Calculated properties

tetragonal LaIrSi3 [I4mm] was studied in DFT (PBEsol), where its ρ equals 7.76 g/cm³ and its DOS(E_F) equals 0.32 per eV per atom.

Within DFT (r2SCAN), tetragonal Li5Rh6B4 [P4/mmm] is found to have a ρ of 6.76 g/cm³, a decomposition energy ΔE_d (compound minus competing phases) of -17 meV per atom, an atomization energy per atom of 4.86 eV per atom and a DOS(E_F) of 0.16 per eV per atom.

GeTe [Pnma] was studied in r²SCAN+D4, where its ρ equals 5.79 g/cm³ and its decomposition energy ΔE_d (compound minus competing phases) equals 47 meV per atom. When GeTe (R3m) is measured, the density is 6.14 g/cm³.

tetragonal CuBS2 [I-42d] was studied in DFT (r2SCAN), where its ρ equals 4.09 g/cm³ and its atomization energy per atom equals 4.44 eV per atom.

orthorhombic Ca3Cu3ZnGa [Cmc2_1] was studied in DFT (PBE), where its ρ equals 4.38 g/cm³, its decomposition energy ΔE_d (compound minus competing phases) equals 19 meV per atom, its atomization energy per atom equals 2.75 eV per atom and its DOS(E_F) equals 0.66 per eV per atom.

orthorhombic calcium tetraboride (CaB4) [Pnma] was studied in DFT (r2SCAN), where its ρ equals 2.81 g/cm³, its decomposition energy ΔE_d (compound minus competing phases) equals 79 meV per atom and its atomization energy per atom equals 5.76 eV per atom.

Within r²SCAN+U, Sr2ZnMoO6 [P21/c] is found to have a ρ of 5.78 g/cm³ and a decomposition energy ΔE_d (compound minus competing phases) of -1 meV per atom.

Within r²SCAN+U, rhombohedral NiRhF6 [R-3] is found to have a ρ of 4.82 g/cm³ and a decomposition energy ΔE_d (compound minus competing phases) of -46 meV per atom.

cubic HfMnIr2 [Fm-3m] was studied in DFT (r2SCAN), where its ρ equals 16.17 g/cm³, its decomposition energy ΔE_d (compound minus competing phases) equals 20 meV per atom, its atomization energy per atom equals 6.77 eV per atom and its DOS(E_F) equals 0.19 per eV per atom.

CrZrOF5 [Cmcm] was studied in DFT (PBE), where its ρ equals 3.25 g/cm³, its decomposition energy ΔE_d (compound minus competing phases) equals 113 meV per atom and its atomization energy per atom equals 5.46 eV per atom.

Within DFT (r2SCAN), orthorhombic Cu2HgSiSe4 [Pmn2_1] is found to have a ρ of 6.19 g/cm³, a decomposition energy ΔE_d (compound minus competing phases) of -3 meV per atom and an atomization energy per atom of 3.23 eV per atom. Experimentally, Cu2HgSiSe4 (Pmn21) has a density of 6.248 g/cm³ (wurtz-stannite, 300 K, X-ray).

Within r²SCAN+U, 2H-silver iron oxide is found to have a ρ of 6.50 g/cm³. Experiment gives AgFeO2 (delafossite, R-3m) a density of 6.39 g/cm³ (single crystal, Berman balance in toluene).

Within DFT (PBE), ScZrNi [Fmmm] is found to have a ρ of 5.80 g/cm³, an atomization energy per atom of 5.33 eV per atom and a DOS(E_F) of 1.25 per eV per atom.

Within r²SCAN+D4, demicheleite-(Br) (bismuth thiobromide) is found to have a ρ of 6.40 g/cm³ and a decomposition energy ΔE_d (compound minus competing phases) of -35 meV per atom. In the lab, it shows a density of 6.83 g/cm³ (298 K, X-ray).

Within DFT (r2SCAN), germanium-IV is found to have a ρ of 5.70 g/cm³, a decomposition energy ΔE_d (compound minus competing phases) of 167 meV per atom, an atomization energy per atom of 3.71 eV per atom and a DOS(E_F) of 0.10 per eV per atom. In experiments on it, the density is 5846 kg/m³ (δ, cubic, metastable, decompressed from high pressure). In experiments on Ge (Fd-3m), the cohesive energy is 377 kJ/mol (atomisation enthalpy).

BeCO3 [P3121] was studied in DFT (PBE), where its ρ equals 2.54 g/cm³, its decomposition energy ΔE_d (compound minus competing phases) equals 22 meV per atom and its atomization energy per atom equals 6.08 eV per atom.

orthorhombic germanium(II) sulfide [Pnma] was studied in DFT (PBE), where its ρ equals 3.95 g/cm³, its decomposition energy ΔE_d (compound minus competing phases) equals -13 meV per atom and its atomization energy per atom equals 3.66 eV per atom. Experimentally, it has a density of 4.2 g/cm³ (orthorhombic, B16 type) and a cohesive energy of 715 kJ/mol, or 3.71 eV per atom (heats of formation).

K2Pb2S3 [I213] was studied in DFT (PBEsol), where its ρ equals 4.60 g/cm³.

orthorhombic LuAgOSe [Ibca] was studied in r²SCAN+rVV10, where its ρ equals 8.97 g/cm³, its decomposition energy ΔE_d (compound minus competing phases) equals 45 meV per atom and its atomization energy per atom equals 5.46 eV per atom.

tetragonal SrBeO2 [I-42d] was studied in DFT (PBE), where its ρ equals 4.63 g/cm³, its decomposition energy ΔE_d (compound minus competing phases) equals 185 meV per atom and its atomization energy per atom equals 5.45 eV per atom.

Within DFT (r2SCAN), orthorhombic K5CuO2I2 [Pbam] is found to have a ρ of 3.33 g/cm³, a decomposition energy ΔE_d (compound minus competing phases) of -10 meV per atom and an atomization energy per atom of 3.04 eV per atom.

Within DFT (r2SCAN), monoclinic CsOs(PO4)2 [C2/m] is found to have a ρ of 4.52 g/cm³, a decomposition energy ΔE_d (compound minus competing phases) of -7 meV per atom and an atomization energy per atom of 5.21 eV per atom.

AlMoCl6 [P-1] was studied in r²SCAN+rVV10, where its ρ equals 3.10 g/cm³ and its atomization energy per atom equals 3.76 eV per atom.

Within optB86b-vdW, trigonal cesium palladium(IV) bromide (Cs2PdBr6) [P-3m1] is found to have a ρ of 4.76 g/cm³ and a decomposition energy ΔE_d (compound minus competing phases) of 48 meV per atom.